{"formula": "TcSbO2F8", "sg": "P2_1/c", "xc": "r2SCAN+rVV10 shifted to the HSE06 gap", "n(589 nm) at 21° from c": 1.66, "refractive index at 589 nm in a direction 57° from the a axis": 1.72, "b-axis refractive index at 589 nm": 1.80}
{"formula": "HgZnTe2", "sg": "R3m", "xc": "r2SCAN shifted to the HSE06 gap+SOC", "n(E ⊥ c) at 589 nm": 3.45, "n_c(589 nm)": 3.60}
{"formula": "AgRhF6", "sg": "P-1", "xc": "r2SCAN shifted to the HSE06 gap", "n(589 nm) at 14° from c": 1.45, "refractive index at 589 nm in a direction 13° from the a axis": 2.38, "refractive index n for 589 nm light polarised nearly perpendicular to (010)": 2.17}
{"formula": "LaVN3", "sg": "P1", "xc": "r2SCAN shifted to the HSE06 gap", "n(589 nm) at 10° from c": 3.06, "refractive index at 589 nm in a direction 27° from the b axis": 3.23, "refractive index at 589 nm in a direction 16° from the a axis": 3.70}
{"formula": "BaAgBiS3", "sg": "P2_1/m", "xc": "r2SCAN shifted to the HSE06 gap+SOC", "refractive index at 589 nm for light polarized along a": 3.15, "RI (λ = 589 nm, ⊥ ab plane)": 3.24, "b-axis refractive index at 589 nm": 3.38}
{"formula": "K2PdC2", "sg": "P-3m1", "xc": "r2SCAN shifted to the HSE06 gap", "n(E ⊥ c) at 589 nm": 2.07, "n_c(589 nm)": 3.47}
{"formula": "LiBaB3S6", "sg": "Cc", "xc": "r2SCAN shifted to the HSE06 gap", "n(589 nm) at 14° from c": 1.85, "b-axis refractive index at 589 nm": 2.26, "refractive index at 589 nm in a direction 14° from the a axis": 2.26}
{"formula": "Pb7Cl2F12", "sg": "P-6", "xc": "r2SCAN shifted to the HSE06 gap", "n(E ⊥ c) at 589 nm": 1.96, "n_c(589 nm)": 1.99}
{"formula": "Ba3P2", "sg": "I-42d", "xc": "r2SCAN+rVV10 shifted to the HSE06 gap", "n(E ⊥ c) at 589 nm": 3.50, "n_c(589 nm)": 3.52}
{"formula": "Ba2CaCr2F14", "sg": "P2/c", "xc": "r2SCAN+U shifted to the HSE06 gap", "refractive index at 589 nm in a direction 29° from the a axis": 1.56, "n(589 nm) at 45° from c": 1.61, "b-axis refractive index at 589 nm": 1.62}
{"formula": "Zr3Au4Sn4", "sg": "I-42m", "xc": "r2SCAN shifted to the HSE06 gap", "n(E ⊥ c) at 589 nm": 5.07, "n_c(589 nm)": 4.47}
{"formula": "K2Pa2O5F2", "sg": "I4/mmm", "xc": "r2SCAN shifted to the HSE06 gap+SOC", "n(E ⊥ c) at 589 nm": 1.79, "n_c(589 nm)": 1.71}
{"formula": "NaVH3BP2O10", "sg": "C2/c", "xc": "r2SCAN+U shifted to the HSE06 gap", "refractive index at 589 nm in a direction 44° from the a axis": 1.62, "b-axis refractive index at 589 nm": 1.65, "n(589 nm) at 18° from c": 1.67}
{"formula": "C5H3AgO3", "sg": "P2_1/c", "xc": "r2SCAN+rVV10 shifted to the HSE06 gap", "b-axis refractive index at 589 nm": 1.74, "RI (λ = 589 nm, ⊥ ab plane)": 1.94, "refractive index at 589 nm for light polarized along a": 1.96}
{"formula": "Rb2NaMn3F12", "sg": "P-1", "xc": "r2SCAN+U shifted to the HSE06 gap", "refractive index at 589 nm in a direction 42° from the a axis": 1.53, "refractive index at 589 nm in a direction 19° from the b axis": 1.55, "n(589 nm) at 42° from c": 1.56}
{"formula": "Pb6S2SeTe3", "sg": "C2/m", "case": "+1.5% biaxial strain in the (001) plane", "xc": "HSE06", "remark": "doubtful", "n at 589 nm": 6.043}